First-principles data

Y6Si2BiTe3 [C2/m] / r²SCAN+rVV10 / energy above the ground-state hull: 11 meV per atom / E_coh: 5.16 eV/atom / D(E_F): 0.21 per eV per atom / unrenormalized Sommerfeld coefficient γ_0: 5.9 mJ/(mol K²) / crystallographic density D_x: 5.79 g cm⁻³ / energy of formation including the spin-orbit interaction: -1.344 eV/atom
NpSbTe4 [C2/m] / r²SCAN+rVV10 / energy above the ground-state hull: 202 meV per atom / E_coh: 3.43 eV/atom / D(E_F): 0.41 per eV per atom / unrenormalized Sommerfeld coefficient γ_0: 5.76 mJ/(mol K²) / crystallographic density D_x: 6.89 g cm⁻³ / energy of formation including the spin-orbit interaction: -0.475 eV/atom
IrPd2Zn3 [P4/mmm] / r2SCAN meta-GGA / energy above the ground-state hull: 9 meV per atom / E_coh: 3.78 eV/atom / D(E_F): 0.22 per eV per atom / unrenormalized Sommerfeld coefficient γ_0: 3.12 mJ/(mol K²) / crystallographic density D_x: 12.1 g cm⁻³ / energy of formation including the spin-orbit interaction: -0.480 eV/atom
BaSr9Ca4 [P6_3/mmc] / r2SCAN meta-GGA / energy above the ground-state hull: 73 meV per atom / E_coh: 1.83 eV/atom / D(E_F): 0.88 per eV per atom / unrenormalized Sommerfeld coefficient γ_0: 29.1 mJ/(mol K²) / crystallographic density D_x: 2.38 g cm⁻³
Sr2ZnSn3 [Cm] / r2SCAN meta-GGA / energy above the ground-state hull: 50 meV per atom / E_coh: 3.04 eV/atom / D(E_F): 0.27 per eV per atom / unrenormalized Sommerfeld coefficient γ_0: 3.78 mJ/(mol K²) / crystallographic density D_x: 5.41 g cm⁻³ / energy of formation including the spin-orbit interaction: -0.563 eV/atom
YbV4O8 [P2_1/c] / r²SCAN+U / energy above the ground-state hull: 0.0 meV per atom / D(E_F): 0.34 per eV per atom / unrenormalized Sommerfeld coefficient γ_0: 10.3 mJ/(mol K²) / crystallographic density D_x: 5.96 g cm⁻³ / energy of formation including the spin-orbit interaction: -2.752 eV/atom
Pd4B [I4_1/amd] / r2SCAN meta-GGA / energy above the ground-state hull: 78 meV per atom / E_coh: 4.69 eV/atom / D(E_F): 0.32 per eV per atom / unrenormalized Sommerfeld coefficient γ_0: 3.75 mJ/(mol K²) / crystallographic density D_x: 10.57 g cm⁻³
NiIn3Sn [C2/m] / r2SCAN meta-GGA / energy above the ground-state hull: 102 meV per atom / E_coh: 3.04 eV/atom / D(E_F): 0.44 per eV per atom / unrenormalized Sommerfeld coefficient γ_0: 5.20 mJ/(mol K²) / crystallographic density D_x: 7.66 g cm⁻³ / energy of formation including the spin-orbit interaction: -0.021 eV/atom
BaLaZn2Si2 [P-3m1] / r2SCAN meta-GGA / energy above the ground-state hull: 0.0 meV per atom / E_coh: 3.64 eV/atom / D(E_F): 0.57 per eV per atom / unrenormalized Sommerfeld coefficient γ_0: 8.10 mJ/(mol K²) / crystallographic density D_x: 5.20 g cm⁻³
TiPd4Al [C2/m] / r2SCAN meta-GGA / energy above the ground-state hull: 47 meV per atom / E_coh: 4.81 eV/atom / D(E_F): 0.48 per eV per atom / unrenormalized Sommerfeld coefficient γ_0: 6.72 mJ/(mol K²) / crystallographic density D_x: 9.35 g cm⁻³
La4Cu3Ge [Pmm2] / r2SCAN meta-GGA / energy above the ground-state hull: 58 meV per atom / E_coh: 4.26 eV/atom / D(E_F): 0.83 per eV per atom / unrenormalized Sommerfeld coefficient γ_0: 15.60 mJ/(mol K²) / crystallographic density D_x: 6.62 g cm⁻³
PtCuSi [Pnma] / r2SCAN meta-GGA / energy above the ground-state hull: 70 meV per atom / E_coh: 5.14 eV/atom / D(E_F): 0.28 per eV per atom / unrenormalized Sommerfeld coefficient γ_0: 1.95 mJ/(mol K²) / crystallographic density D_x: 11.05 g cm⁻³ / energy of formation including the spin-orbit interaction: -0.379 eV/atom
Mn3Ir [P4/mmm] / r2SCAN meta-GGA / energy above the ground-state hull: 94 meV per atom / E_coh: 4.47 eV/atom / D(E_F): 0.46 per eV per atom / unrenormalized Sommerfeld coefficient γ_0: 4.32 mJ/(mol K²) / crystallographic density D_x: 10.42 g cm⁻³ / energy of formation including the spin-orbit interaction: -0.262 eV/atom [lab value: Mn3Ir (L12 (AuCu3 type), Pm-3m): density 11070 kg/m³]
SrCuMnSe3 [P2_1/m] / r2SCAN meta-GGA / energy above the ground-state hull: 64 meV per atom / E_coh: 3.86 eV/atom / D(E_F): 0.47 per eV per atom / unrenormalized Sommerfeld coefficient γ_0: 6.60 mJ/(mol K²) / crystallographic density D_x: 5.40 g cm⁻³
Y2GaSn [Amm2] / r2SCAN meta-GGA / energy above the ground-state hull: 12 meV per atom / E_coh: 4.41 eV/atom / D(E_F): 0.64 per eV per atom / unrenormalized Sommerfeld coefficient γ_0: 6.08 mJ/(mol K²) / crystallographic density D_x: 5.91 g cm⁻³ / energy of formation including the spin-orbit interaction: -0.827 eV/atom
ScSe3 [Cmcm] / r²SCAN+rVV10 / energy above the ground-state hull: 84 meV per atom / E_coh: 4.23 eV/atom / D(E_F): 0.16 per eV per atom / unrenormalized Sommerfeld coefficient γ_0: 1.48 mJ/(mol K²) / crystallographic density D_x: 5.55 g cm⁻³
HfAgSi [P-6m2] / r2SCAN meta-GGA / energy above the ground-state hull: 350 meV per atom / E_coh: 4.85 eV/atom / D(E_F): 0.49 per eV per atom / unrenormalized Sommerfeld coefficient γ_0: 3.48 mJ/(mol K²) / crystallographic density D_x: 10.22 g cm⁻³ / energy of formation including the spin-orbit interaction: -0.221 eV/atom
Zr2Cu2Sn [P4/mbm] / r2SCAN meta-GGA / energy above the ground-state hull: 44 meV per atom / E_coh: 4.86 eV/atom / D(E_F): 0.41 per eV per atom / unrenormalized Sommerfeld coefficient γ_0: 4.90 mJ/(mol K²) / crystallographic density D_x: 7.87 g cm⁻³ / energy of formation including the spin-orbit interaction: -0.375 eV/atom
ZnIn4 [I4/m] / r2SCAN meta-GGA / energy above the ground-state hull: 83 meV per atom / E_coh: 2.14 eV/atom / D(E_F): 0.41 per eV per atom / unrenormalized Sommerfeld coefficient γ_0: 4.80 mJ/(mol K²) / crystallographic density D_x: 7.27 g cm⁻³
Zr2Pd5Pt5 [C2/m] / r2SCAN meta-GGA / energy above the ground-state hull: 18 meV per atom / E_coh: 5.74 eV/atom / D(E_F): 0.58 per eV per atom / unrenormalized Sommerfeld coefficient γ_0: 16.4 mJ/(mol K²) / crystallographic density D_x: 14.76 g cm⁻³ / energy of formation including the spin-orbit interaction: -0.697 eV/atom
LaYAgZn [F-43m] / r2SCAN meta-GGA / energy above the ground-state hull: 35 meV per atom / E_coh: 3.39 eV/atom / D(E_F): 0.67 per eV per atom / unrenormalized Sommerfeld coefficient γ_0: 6.36 mJ/(mol K²) / crystallographic density D_x: 6.56 g cm⁻³
LaFeBC [P4/nmm] / r2SCAN meta-GGA / energy above the ground-state hull: 180 meV per atom / E_coh: 5.79 eV/atom / D(E_F): 0.31 per eV per atom / unrenormalized Sommerfeld coefficient γ_0: 2.92 mJ/(mol K²) / crystallographic density D_x: 6.19 g cm⁻³
BaZrIr [P4/nmm] / r2SCAN meta-GGA / energy above the ground-state hull: 89 meV per atom / E_coh: 5.51 eV/atom / D(E_F): 0.97 per eV per atom / unrenormalized Sommerfeld coefficient γ_0: 6.84 mJ/(mol K²) / crystallographic density D_x: 8.20 g cm⁻³ / energy of formation including the spin-orbit interaction: -0.553 eV/atom
Sr6IrZn2 [P2_1/c] / r2SCAN meta-GGA / energy above the ground-state hull: 66 meV per atom / E_coh: 2.46 eV/atom / D(E_F): 0.64 per eV per atom / unrenormalized Sommerfeld coefficient γ_0: 13.68 mJ/(mol K²) / crystallographic density D_x: 4.01 g cm⁻³ / energy of formation including the spin-orbit interaction: -0.128 eV/atom